formula  space group  method  remark  bulk modulus [GPa]  lab value
TbGa6  P4/nbm  DFT (r2SCAN)  -  70  -
LiB  P63/mmc  DFT (r2SCAN)  -  59  bulk modulus 48 GPa
BaMo2(PO4)3  R-3c  r2SCAN+U  In frozen waves, with the same functional and other k-points, the mode nearest to the one at 718i cm⁻¹ lies at 791i, so that frequency is doubtful; In frozen waves, with the same functional and other k-points, the mode nearest to the one at 571i cm⁻¹ lies at 523i, so that frequency is doubtful  123  -
Mn2As2O7  C2/m  r2SCAN+U  -  109  -